Computed values

Formula, Symmetry, Functional, Remark, Magnetic moment per formula unit [μB]
CoPt3Cu4, C2, r²SCAN, another spin order may be lower, 2.40
LiNd2O3H, Immm, r²SCAN, other calculations of this phase find no net moment, 6.00
Ni2Pt6Al, P-31m, PBE, -, 0.00
Tb3Co2Zn3, Cmcm, r²SCAN, 4f moments left out, 0.00
Zr11Co4Cu9, Cmmm, r²SCAN, -, 3.57
MnTiSb2O8, Cmmm, r2SCAN+U, -, 0.00
CaZrHg6, Fm-3m, PBEsol, -, 0.00
SmNiRuGe2, I-4m2, PBEsol+U+SOC, another spin order may be lower, 5.54
Cs2K2Au2O, I4/mmm, r²SCAN, -, 0.00
CrMoO6, C2, r2SCAN+rVV10, -, 0.00
CoAgPtNiAl4, Pmmm, vdW-DF-C09, -, 0.31
Hf2VPt, Fm-3m, WC, another spin order may be lower, 1.05